{"formula": "Nb2VMo2", "sg": "#166", "xc": "r2SCAN", "convex hull distance ΔE_hull [meV per atom]": 46, "cohesive energy [eV atom⁻¹]": 5.83, "density of states at the Fermi level [per eV per atom]": 0.71, "bare electronic specific heat coefficient γ [mJ/(mol K²)]": 8.35, "calculated density [g/cc]": 8.90}
{"formula": "Sr2PtAg", "sg": "P4/mmm", "xc": "r2SCAN", "convex hull distance ΔE_hull [meV per atom]": 71, "cohesive energy [eV atom⁻¹]": 3.58, "density of states at the Fermi level [per eV per atom]": 0.50, "bare electronic specific heat coefficient γ [mJ/(mol K²)]": 4.72, "calculated density [g/cc]": 7.39, "ΔH_f (incl. SOC) [eV atom⁻¹]": -0.513}
{"formula": "Ba2Pd6SnP", "sg": "#166", "xc": "r2SCAN", "convex hull distance ΔE_hull [meV per atom]": 9, "cohesive energy [eV atom⁻¹]": 4.28, "density of states at the Fermi level [per eV per atom]": 0.42, "bare electronic specific heat coefficient γ [mJ/(mol K²)]": 10.0, "calculated density [g/cc]": 7.95, "ΔH_f (incl. SOC) [eV atom⁻¹]": -0.739}
{"formula": "La5Au4Ga", "sg": "#123", "xc": "r2SCAN", "convex hull distance ΔE_hull [meV per atom]": 62, "cohesive energy [eV atom⁻¹]": 4.41, "density of states at the Fermi level [per eV per atom]": 0.67, "bare electronic specific heat coefficient γ [mJ/(mol K²)]": 15.8, "calculated density [g/cc]": 9.60, "ΔH_f (incl. SOC) [eV atom⁻¹]": -0.808}
{"formula": "Na2CaLuF8", "sg": "I-4m2", "xc": "r2SCAN", "convex hull distance ΔE_hull [meV per atom]": 53, "cohesive energy [eV atom⁻¹]": 4.78, "density of states at the Fermi level [per eV per atom]": 0.54, "bare electronic specific heat coefficient γ [mJ/(mol K²)]": 15.4, "calculated density [g/cc]": 4.44}
{"formula": "YNbFe4", "sg": "#216", "xc": "r2SCAN", "convex hull distance ΔE_hull [meV per atom]": 77, "cohesive energy [eV atom⁻¹]": 4.81, "density of states at the Fermi level [per eV per atom]": 0.70, "bare electronic specific heat coefficient γ [mJ/(mol K²)]": 9.84, "calculated density [g/cc]": 7.40}
{"formula": "W2Ru5ZnB2", "sg": "#127", "xc": "r2SCAN", "convex hull distance ΔE_hull [meV per atom]": 0.0, "cohesive energy [eV atom⁻¹]": 6.37, "density of states at the Fermi level [per eV per atom]": 0.33, "bare electronic specific heat coefficient γ [mJ/(mol K²)]": 7.7, "calculated density [g/cc]": 12.91, "ΔH_f (incl. SOC) [eV atom⁻¹]": -0.238}
{"formula": "Hf6PtTe2", "sg": "#189", "xc": "r2SCAN", "convex hull distance ΔE_hull [meV per atom]": 45, "cohesive energy [eV atom⁻¹]": 6.00, "density of states at the Fermi level [per eV per atom]": 0.45, "bare electronic specific heat coefficient γ [mJ/(mol K²)]": 9.45, "calculated density [g/cc]": 13.3, "ΔH_f (incl. SOC) [eV atom⁻¹]": -0.625}
{"formula": "Pd7In5", "sg": "#12", "xc": "r2SCAN", "convex hull distance ΔE_hull [meV per atom]": 98, "cohesive energy [eV atom⁻¹]": 3.88, "density of states at the Fermi level [per eV per atom]": 0.35, "bare electronic specific heat coefficient γ [mJ/(mol K²)]": 9.8, "calculated density [g/cc]": 10.28}
{"formula": "YPd2Al2", "sg": "P4/nmm", "xc": "r2SCAN", "convex hull distance ΔE_hull [meV per atom]": 33, "cohesive energy [eV atom⁻¹]": 4.80, "density of states at the Fermi level [per eV per atom]": 0.65, "bare electronic specific heat coefficient γ [mJ/(mol K²)]": 7.70, "calculated density [g/cc]": 6.43}
{"formula": "YbAl2Si2", "sg": "#164", "xc": "r2SCAN", "convex hull distance ΔE_hull [meV per atom]": 0.0, "cohesive energy [eV atom⁻¹]": 4.11, "density of states at the Fermi level [per eV per atom]": 0.39, "bare electronic specific heat coefficient γ [mJ/(mol K²)]": 4.55, "calculated density [g/cc]": 4.68, "ΔH_f (incl. SOC) [eV atom⁻¹]": -0.404}
{"formula": "FeNi8Pd3", "sg": "#6", "xc": "r2SCAN", "convex hull distance ΔE_hull [meV per atom]": 100, "cohesive energy [eV atom⁻¹]": 4.48, "density of states at the Fermi level [per eV per atom]": 0.92, "bare electronic specific heat coefficient γ [mJ/(mol K²)]": 25.9, "calculated density [g/cc]": 9.82}
{"formula": "Ca2NiCu", "sg": "#160", "xc": "r2SCAN+rVV10", "convex hull distance ΔE_hull [meV per atom]": 29, "cohesive energy [eV atom⁻¹]": 3.43, "density of states at the Fermi level [per eV per atom]": 0.68, "bare electronic specific heat coefficient γ [mJ/(mol K²)]": 6.36, "calculated density [g/cc]": 3.33}
{"formula": "CaY2Zn9", "sg": "R-3m", "xc": "r2SCAN", "convex hull distance ΔE_hull [meV per atom]": 38, "cohesive energy [eV atom⁻¹]": 2.30, "density of states at the Fermi level [per eV per atom]": 0.50, "bare electronic specific heat coefficient γ [mJ/(mol K²)]": 14.2, "calculated density [g/cc]": 6.20}
{"formula": "Sr3InBi3", "sg": "#62", "xc": "r2SCAN+rVV10", "convex hull distance ΔE_hull [meV per atom]": 0.0, "cohesive energy [eV atom⁻¹]": 3.23, "density of states at the Fermi level [per eV per atom]": 0.011, "bare electronic specific heat coefficient γ [mJ/(mol K²)]": 0.21, "calculated density [g/cc]": 6.59, "ΔH_f (incl. SOC) [eV atom⁻¹]": -0.919}
{"formula": "La3Pd3Ag", "sg": "#12", "xc": "r2SCAN", "convex hull distance ΔE_hull [meV per atom]": 46, "cohesive energy [eV atom⁻¹]": 4.56, "density of states at the Fermi level [per eV per atom]": 0.64, "bare electronic specific heat coefficient γ [mJ/(mol K²)]": 10.64, "calculated density [g/cc]": 8.08}